Task: estimate the r²SCAN result for monoclinic PdTlAs (space group C2/m).
Answer: density 8.95 g/cm³, cohesive energy 3.26 eV/atom and states at Fermi level 0.34 per eV per atom

Q: What does rVV10 give for trigonal Hf$_{2}$TiTe$_{6}$ (space group P$\bar{3}$m1) (-1% biaxial strain in the (0001) plane)?
A: The density of states within about 0.2 eV of the Fermi level is 0.394 states/eV per atom, the energy relative to the unstrained cell is 1.778 meV/atom and the mean in-plane stress, positive in tension is -0.840 GPa.

Q: What does r²SCAN give for Y2InN (space group Cmcm)?
A: The interband ε2 (0.5 eV) is 18, the interband ε2 (0.75 eV) is 17, the interband ε2 (1 eV) is 16, the interband ε2 (1.25 eV) is 13, the interband ε2 (1.5 eV) is 14 and the interband ε2 (2 eV) is 13.

Q: What does r²SCAN+rVV10 give for triclinic C$_{12}$H$_{9}$BrN$_{2}$O$_{2}$S (space group P$\bar{1}$)?
A: The mean electron mass is 4.30 m_e.

Task: estimate the r²SCAN + spin-orbit coupling result for free carriers (electrons) in orthorhombic Ba(NH$_{3}$)(BH$_{4}$)$_{2}$ (space group Pnma).
Answer: Seebeck coefficient at 300 K (doping 1e+18 per cm³) -670 μV/K, Seebeck coefficient at 300 K (doping 1e+19 per cm³) -473 μV/K, Seebeck coefficient at 300 K (doping 1e+20 per cm³) -278 μV/K and Seebeck coefficient at 300 K (doping 1e+21 per cm³) -99 μV/K

Task: estimate the r²SCAN+D3(BJ) result for a neutral Ga-on-In antisite (site 5 of 5) in In5Ga3Te2Se6 (space group P3m1) (48-atom cell).
Answer: computed widest gap near the Fermi level 0.388 eV and computed gap between filled and empty levels 0.388 eV

Task: estimate the HSE06 result for monoclinic Zn$_{2}$SnGeN$_{4}$ (space group Pc) (temperature: 300).
Answer: lattice thermal conductivity along c at 300 K by the Boltzmann equation in HSE06 48.20 W/(m K) and rise in the lattice thermal conductivity in HSE06 at 300 K with one isotope of each element 6.6 %

Task: estimate the r²SCAN result for orthorhombic Sc$_{2}$Co$_{2}$Sn (space group Immm).
Answer: colour CIELAB (L*) 77, colour CIELAB (a*) 0.00, colour CIELAB (b*) 0.00 and colour CIELAB (C*) 0.00